Computed values

When PdSe₂ (palladium diselenide) (#164) (on the lattice of PdTe2) is calculated with rVV10, the lowest ω_opt(Γ) (< 0 if imaginary) is 101.6 cm⁻¹.
When RbNa5P2 (P3m1) is calculated with PET-OMat-S (machine-learned potential), the lowest ω_opt(Γ) (< 0 if imaginary) is 57.33 cm⁻¹.
We ran DFT-PBEsol on Sc3Au2Zn3 (P-62m) and found that its lowest ω_opt(Γ) (< 0 if imaginary) is 35.82 cm⁻¹.
We ran PET-MAD-S 1.6 (machine-learned potential) on In2Ga3BP6 (Pmm2) (on the lattice of In2Ga3BAs6) and found that its lowest ω_opt(Γ) (< 0 if imaginary) is 52.65 cm⁻¹.
We ran MACE-MPA-0 (machine-learned potential) on Co₂Cu₂Ti₃ (#139) and found that its lowest ω_opt(Γ) (< 0 if imaginary) is 102.7 cm⁻¹.
When Al₂CoCuNi (#156) (+3% shear strain between [0001] and [1-100]) is calculated with DFT-PBEsol, the lowest ω_opt(Γ) (< 0 if imaginary) is 138.3 cm⁻¹.
When NaAgLiSb (P63mc) (-0.5% biaxial strain in the (0001) plane) is calculated with DFT (r2SCAN), the lowest ω_opt(Γ) (< 0 if imaginary) is 39.18 cm⁻¹.
When MnPt₄VZr₂ (#65) is calculated with DFT-PBEsol (remark: doubtful), the lowest ω_opt(Γ) (< 0 if imaginary) is 83.17 cm⁻¹.